Calculated properties

Task: estimate the r2SCAN result for Ba<sub>6</sub>AgAu [No. 148] (remark: metallic, and in good metals electrons carry most of the heat).
Answer: K/μ 1.77, compressional wave velocity 2.20 km/s, transverse speed of sound 1.25 km/s, average sound speed v<sub>avg</sub> 1.39 km/s, Θ<sub>D</sub> 109 K and theoretical minimum κ<sub>L</sub> 0.18 W/mK

Q: What does r2SCAN with spin–orbit coupling give for hole carriers in Mg<sub>2</sub>HgCdS<sub>4</sub> [No. 121]?
A: The Seebeck coefficient at 600 K and a carrier concentration of 1e+18 cm⁻³ is 710 μV/K, the Seebeck coefficient at 600 K and a carrier concentration of 1e+19 cm⁻³ is 512 μV/K, the Seebeck coefficient at 600 K and a carrier concentration of 1e+20 cm⁻³ is 318 μV/K and the Seebeck coefficient at 600 K and a carrier concentration of 1e+21 cm⁻³ is 151 μV/K.

Q: What does r2SCAN give for NiPtSn<sub>2</sub> [No. 164]?
A: The density of states at the Fermi level with spin-orbit coupling is 0.41 per eV per atom.

Q: What does r2SCAN give for Ga<sub>3</sub>O<sub>3</sub>N [No. 1]?
A: The mean net atomic charge of Ga from Bader analysis is 1.88 e, the mean net atomic charge of O from Bader analysis is -1.33 e and the mean net atomic charge of N from Bader analysis is -1.65 e.

Q: What does Boltzmann equation in r2SCAN give for orthorhombic MgGeN<sub>2</sub> [No. 33]?
A: The proportion of κ<sub>L</sub> due to wave-like phonon tunnelling at 300 K (Boltzmann equation, r2SCAN) is 0.40 %, the ratio of κ<sub>L</sub> in the most conductive direction to that in the least conductive at 300 K (Boltzmann transport, r²SCAN) is 1.08, the lattice thermal conductivity along the least conductive direction at 300 K (BTE, r2SCAN) is 62.53 W/mK, the mean relative spectral width of the phonon modes at 300 K from Boltzmann transport theory at the r²SCAN level is 0.41 %, the average κ<sub>L</sub> at 300 K (BTE, r2SCAN) is 65.42 W/mK and the direction-averaged κ<sub>L</sub> (r2SCAN, 300 K, 20 nm grains) is 10.1 W/mK.

Task: estimate the r2SCAN result for Sr2Rh2Zn [Immm].
Answer: colour parameter L* 74, a* value 1, b* (CIELAB color) 3 and CIELAB chroma 4

Q: What does r2SCAN+rVV10 give for amorphous Sb<sub>42</sub>Se<sub>35</sub>Te<sub>23</sub> (remark: a learned potential made the glass)?
A: The optical dielectric constant is 14.8 and the static dielectric constant is 38.2.

Q: What does r2SCAN give for Na<sub>2</sub>HgF<sub>6</sub> [No. 58]?
A: The valence-band effective DOS at 300 K is 2.5e+21 per cm³, the ΔE to next VB (same spin) is 0.00 eV and the energy distance to the opposite-spin VBM is 0.75 eV.

Q: What does r2SCAN+rVV10 give for Ge substituting for Al (next to 6 Al and 6 Ta) in TiTa5Al2C4 [P3m1] (1 in 8)?
A: The DOS within ~0.4 eV of E<sub>F</sub> is 0.269 states/eV per atom.

Task: estimate the r2SCAN+rVV10 with HSE06 band edges result for F-43m VFeSb(110) on Pna21 LiB3O5(100).
Answer: VBO (VFeSb − LiB<sub>3</sub>O<sub>5</sub>) 5.44 eV and CBO (VFeSb − LiB<sub>3</sub>O<sub>5</sub>) -1.54 eV

Q: What does r2SCAN give for Co<sub>8</sub>Au [No. 139]?
A: The absolute value of the spin moment μ<sub>S</sub> at the Co site (SOC included) is 1.92 μB and the total spin moment (SOC included) is 14.39 μB per formula unit.

Q: What does HSE06+D3 give for tetragonal BiOCl [P4/nmm]?
A: The ΔE<sub>f</sub> is -1.4 eV per atom.
When it is measured, the formation enthalpy is -87.3 kcal/mol, or -1.26 eV/atom (298 K).

Q: What does r2SCAN+D3(BJ)-ATM give for Ti<sub>2</sub>SiGeO<sub>8</sub> [No. 119] (keeping the Sn<sub>2</sub>SiGeO<sub>8</sub> lattice)?
A: The lowest zone-centre optic mode frequency (negative when imaginary) is -64.36 cm^-1, the one-third of the trace of the high-frequency dielectric tensor is 5.775, the polarization-averaged long-wavelength refractive index is 2.403 and the birefringence Δn (n<sub>e</sub> − n<sub>o</sub>) is 0.014.

Q: What does r2SCAN give for Zn<sub>3</sub>Al<sub>2</sub>O<sub>6</sub> [No. 160]?
A: The incompressibility is 185 GPa.

Task: estimate the r2SCAN result for Li<sub>4</sub>BrCl<sub>3</sub> [No. 221].
Answer: ρ 2.51 g/cm³, E<sub>compound</sub> − E<sub>competing</sub> phases 14 meV per atom and cohesive energy (E<sub>coh</sub>) 3.42 eV per atom

Task: estimate the WC result for Ca<sub>2</sub>BiI [No. 123].
Answer: ΔE<sub>f</sub> -1.3 eV per atom